Within MACE-MPA-0 (machine-learned potential), Ge2SnN4 (space group P21/m) is found to have a conventional cell volume (Z = 2) of 197.1 Å³ and a volume per atom of 14.08 Å³.
monoclinic CuKRbP (space group No. 11) was studied in SevenNet-l3i5 (machine-learned potential), where its conventional cell volume (8 atoms) equals 226.9 Å³.
monoclinic Mn₃PdPt₂Fe₂ (space group No. 12) was studied in PET-OMat-S (machine-learned potential), where its conventional cell volume equals 222.9 Å³ and its number of atoms in the cell equals 16.
tetragonal ordered In₂.₅Ga₀.₅F₄ (space group No. 82) was studied in DFT (r2SCAN), where its conventional cell volume (28 atoms) equals 557.5 Å³.
Within DFT (PBEsol), cubic ordered Ta₀.₂₅Nb₀.₇₅FeCoGa (space group No. 215) is found to have a conventional cell volume (16 atoms) of 201.2 Å³.
monoclinic Hg₃K₂Ge₂S₈ (space group No. 5) was studied in PET-OMat-S (machine-learned potential), where its conventional cell volume (30 atoms) equals 839.5 Å³ and its volume per atom equals 27.98 Å³.
Within PET-OMat-S (machine-learned potential), monoclinic Ni₃CoMo₄Ge₄ (space group No. 6) is found to have a conventional cell volume (Z = 1) of 163.0 Å³ and a volume per atom of 13.59 Å³.
fluorite CdF2 (space group Fm-3m) was studied in PBE+D3, where its conventional cell volume (Z = 4) equals 163.6 Å³.
monoclinic AgSbS₂ (space group No. 15) was studied in r²SCAN+rVV10, where its conventional cell volume equals 364.6 Å³ and its number of atoms in the cell equals 16.
Within PET-MAD-S 1.6 (machine-learned potential), Al3Pb (space group Pm-3m) is found to have a conventional cell volume of 80.48 Å³ and a number of formula units Z of 1.
Within DFT (r2SCAN), orthorhombic CrB₄ (space group No. 71) is found to have a conventional cell volume (10 atoms) of 73.60 Å³.
monoclinic Co₂Ti₃ZrGe₂ (space group No. 6) was studied in r²SCAN+rVV10, where its conventional cell volume equals 123.4 Å³ and its number of formula units Z equals 1.
Within DFT (PBEsol), AgTaO3 (space group R-3c) is found to have a conventional cell volume (hexagonal axes) of 359.1 Å³ and a number of atoms in the cell of 30.
Within DFT (r2SCAN), orthorhombic ordered Hf₁.₅Ti₁.₅In (space group No. 25) is found to have a conventional cell volume of 159.7 Å³, a number of atoms in the cell of 8 and a volume per atom of 19.97 Å³.
Sr5Nb4O15 (space group P-3m1) was studied in r²SCAN+rVV10, where its conventional cell volume (24 atoms) equals 316.3 Å³.
sillenite Bi₁₂GeO₂₀ was studied in LAK, where its conventional cell volume equals 1114 Å³ and its number of formula units Z equals 2.